Computed values

## Li2Tc2N3H [P63/mmc, No. 194], (0001)-oriented surface, another termination
DFT (r2SCAN) results
E_surf: 1.94 J/m2

## PtO(SeO4) [C2/c]
r2SCAN+rVV10 results
total magnetic moment per atom: 0.00 μ_B/atom

## beta-germanium nitride [P63/m, No. 176], applied [1-100]–[11-20] shear of +1.2%
DFT (PBEsol) results
energy difference ΔE with respect to the unstrained lattice: 0.379 meV atom⁻¹
τ_shear: 0.817 GPa

## Ca4Cu3Am2O8Cl4 [I4/mmm, No. 139]
r2SCAN+U+rVV10 results
Fermi-level DOS including spin-orbit effects: 0.23 per eV per atom

## Ti-Ga compound Ti3Ga [I4/mmm, No. 139]
DFT (r2SCAN) results
volume-normalised absorption cross-section of a small spherical particle in water over 400–700 nm: 13 μm²/μm³
volume-normalised absorption cross-section of a small spherical particle in water over 700–1350 nm: 4.4 μm²/μm³

## rubidium aluminum oxide Rb3AlO3 [C2/m, No. 12]
DFT (r2SCAN) results
elastic stiffness C11: 79.6 GPa
elastic stiffness C12: 19.6 GPa
elastic stiffness C13: 48.1 GPa
elastic stiffness C22: 63.2 GPa
elastic stiffness C23: 23.5 GPa
elastic stiffness C33: 58.9 GPa

## TaFeCoNi [Pmmm]
DFT (r2SCAN) results
remark: metallic, and in good metals electrons carry most of the heat
bulk-to-shear modulus ratio: 1.97
longitudinal wave speed c_L: 5.60 km s⁻¹
transverse sound velocity: 3.08 km s⁻¹
mean sound velocity v_m: 3.44 km s⁻¹
θ_Debye: 445 K
minimum lattice thermal conductivity κ_min: 1.2 W m⁻¹ K⁻¹

## ScSbSe3 [P21/m, No. 11], Zr substitutional on Sc, at the allowed chemical potentials that minimize its formation energy
r2SCAN+rVV10 with HSE06 band edges results
E_form (E_F at midgap): 0.68 eV

## Ni-Sn compound Ni3Sn [Pmmn, No. 59]
DFT (r2SCAN) results
reflectance (λ = 450 nm): 45 %
reflectance (λ = 550 nm): 56 %
reflectance (λ = 633 nm): 60 %
reflectance (λ = 650 nm): 61 %

## lanthanum copper bismuth sulfide La2CuBiS5 [Ima2, No. 46]
HISS results
calculated E_gap: 2.71 eV

## NH4Fe(HPO3)2 [P63mc, No. 186]
r2SCAN+U+rVV10 results
formation energy relative to the convex hull: 37 meV atom⁻¹
mass per unit volume: 2.49 g/cm³

## calcium zirconium tin nitride Ca2ZrSnN4 [P2/m, No. 10]
MACE-MPA-0 (machine-learned potential) results
lowest zone-centre optic mode frequency (negative when imaginary): 88.22 cm-1

## cesium calcium fluoride Cs2CaF4 [I4/mmm, No. 139]
r2SCAN+rVV10 results
elastic shear modulus: 17 GPa
tensile modulus: 44 GPa

## CaY2O4 [Pnma]
DFT (r2SCAN) results
number of electrons in occupied 4d states per Y atom: 1.2
occupied Y 4d band centre relative to the VBM: -2.06 eV
number of electrons in occupied 2p states per O atom: 5.0
occupied O 2p band centre relative to the VBM: -1.45 eV

## CoSe [Pmmn]
r2SCAN+rVV10 results
orbital-resolved DOS at E_F for Co 3d (eV⁻¹ per Co atom): 0.58
orbital-resolved DOS at E_F for Se 4p (eV⁻¹ per Se atom): 0.24

## chromium tin selenide Cr4SnSe8 [F-43m, No. 216]
DFT (r2SCAN) results
average on-site force constant of Cr: 158 N/m
average on-site force constant of Sn: 165 N/m
average on-site force constant of Se: 119 N/m

## AgHfO(PO4) [C2/c, No. 15]
hybrid DFT (HSE06) results
calculated smallest direct gap: 4.62 eV
calculated band gap including spin-orbit coupling: 4.57 eV
calculated direct band gap with SOC: 4.57 eV

## Hf-Mn-Fe compound Hf6MnFe5 [Immm, No. 71]
DFT (r2SCAN) results
distance between the nearest hafnium and iron atoms: 2.70 angstrom
distance between the nearest hafnium and manganese atoms: 2.70 angstrom

## a-Al0.78Zr0.22O1.61
r2SCAN+rVV10 results
remark: a learned potential made the glass
dens.: 3.82 g/cm³

## hafnium rhodium arsenide HfRh5As [P4/mmm, No. 123]
DFT (r2SCAN) results
electric field gradient (EFG) V_zz at hafnium nuclei: -5.26 ×10²¹ V/m²
asymmetry parameter η of the Hf EFG tensor: 0.00
magnitude of C_Q(Hf): 428 MHz
Hf NQR frequency ν_NQR (highest line): 91.8 MHz
electric field gradient (EFG) V_zz at arsenic nuclei: 5.07 ×10²¹ V/m²
asymmetry parameter η of the As EFG tensor: 0.00

## Ta-Mo-W compound TaMoW4 [C2/m, No. 12]
N12 results
remark: doubtful: it includes the strain energy of another functional's geometry
heat of formation: -0.06 eV per atom

## ordered K0.5Na2.5Bi [P3m1, No. 156]
r2SCAN+rVV10 results
conduction-band effective mass: 0.06 mₑ

## trigonal calcium magnesium nitride (0001) covered by cubic rubidium selenide (111)
r2SCAN+rVV10 results
ideal work of separation: 0.184 J/m2
shortest interfacial contact distance: 3.16 angstrom
interface dipole Δ: -1.28 eV

## scandium copper sulfide Sc5CuS8 [F-43m, No. 216]
DFT (PBEsol) results
remark: doubtful
low-frequency dielectric constant: 16.5

## herbertsmithite (Cu3Zn(OH)6Cl2)
DFT (r2SCAN) results
effective mass of holes in the a–b plane: 8.3 mₑ
m_h* (∥ c): 9.3 mₑ

## Ca-Zn-Al compound Ca3Zn3Al8 [Immm, No. 71]
DFT (r2SCAN) results
K_0: 61 GPa

## LuCoH6 [R-3m], +2.25% biaxial strain in the (0001) plane
DFT (r2SCAN) results
ε_zz (z normal to the (0001) plane): -1.133 %

## C2H10BGa [P212121]
r2SCAN+rVV10 results
electric field gradient (EFG) V_zz at gallium nuclei: -31.3 ×10²¹ V/m²
asymmetry parameter η of the Ga EFG tensor: 0.69
magnitude of C_Q(Ga): 130 MHz
Ga NQR frequency ν_NQR (highest line): 69.7 MHz
electric field gradient (EFG) V_zz at boron nuclei: -0.95 ×10²¹ V/m²
asymmetry parameter η of the B EFG tensor: 0.30

## HfScIr2 [Fm-3m]
DFT (PBEsol) results
DOS within ~0.4 eV of E_F: 0.699 states/eV per atom

## a-Al0.92Zr0.08O1.54
r2SCAN+rVV10 results
remark: a learned potential made the glass
mass density ρ_m: 3.436 g/cm³
tensile modulus: 158.120 GPa
mean coordination of the cations: 4.800
mean nearest-neighbour bond distance: 1.853 angstrom
formation energy: -3.260 eV per atom

## cubic perovskite BaRuO3 [Pm-3m]
DFT (r2SCAN) results
phonon free energy at 50 K: 52 meV atom⁻¹
phonon free energy at 100 K: 50 meV atom⁻¹
phonon free energy at 200 K: 38 meV atom⁻¹
phonon free energy at 298 K: 18 meV atom⁻¹
phonon free energy at 600 K: -82 meV atom⁻¹
phonon free energy at 1000 K: -273 meV atom⁻¹

## barium thorium oxide Ba6ThO8 [Fm-3m, No. 225]
DD-r2SCANH with spin-orbit coupling results
energy by which the lowest direct gap exceeds the band gap with the DD-r2SCANH functional: 0.00 eV